With GGA-PBEsol, we obtain for ordered Cs0.25Rb0.5K0.25F [Imm2] a unit-cell volume (16 atoms) of 370.2 Å³.
Calculations on AlGaIn2O6 [Cm] with WC yield a unit-cell volume of 234.4 Å³ and a number of formula units Z of 2.
With GGA-PBEsol, we obtain for AlGa3As2Sb2 [P3m1] a unit-cell volume of 204.7 Å³ and a number of formula units Z of 1.
With r2SCAN+rVV10, we obtain for AlCaNaTeO6 [P312] a unit-cell volume of 115.6 Å³ and a number of formula units Z of 1.
Calculations on HoSbO4 [P-1] with r²SCAN yield a unit-cell volume of 297.4 Å³ and a number of formula units Z of 4.
With MACE-MPA-0 (machine-learned potential), we obtain for CoFe6 [R-3m] a unit-cell volume (hexagonal axes) of 248.3 Å³ and a number of formula units Z of 3.
With GGA-PBE, we obtain for ZnMg2N2 [I4/mmm] a unit-cell volume of 121.9 Å³, a number of formula units Z of 2 and a volume per atom of 12.19 Å³.
Calculations on Ti11MgO20 [Pm] with r2SCAN+U yield a unit-cell volume (64 atoms) of 750.7 Å³.
With GGA-PBEsol, we obtain for RuTiLiGe [F-43m] a unit-cell volume (Z = 4) of 215.0 Å³ and a volume per atom of 13.44 Å³.
Calculations on SnIn6Te10 [C2] with r2SCAN+rVV10 yield a unit-cell volume of 2447 Å³ and a number of atoms in the cell of 68.
Calculations on Ga5Al3Sb8 [P3m1] with r²SCAN yield a unit-cell volume (16 atoms) of 465.1 Å³.
With MACE-MPA-0 (machine-learned potential), we obtain for Al3P2As [Cm] a unit-cell volume (Z = 4) of 519.2 Å³.
Calculations on zinc-blende cadmium(II) telluride with DFT-LDA yield a unit-cell volume of 268.3 Å³ and a number of formula units Z of 4.
With SG4, we obtain for rutile tungsten(IV) oxide [P4_2/mnm] a unit-cell volume of 65.94 Å³, a number of atoms in the cell of 6 and a volume per atom of 10.99 Å³.
With Stillinger-Weber (force field), we obtain for Hg2STe [P3m1] a unit-cell volume of 116.0 Å³ and a number of formula units Z of 1.
With r²SCAN, we obtain for Au3CuSn4 [P2/m] a unit-cell volume of 175.5 Å³ and a number of atoms in the cell of 8.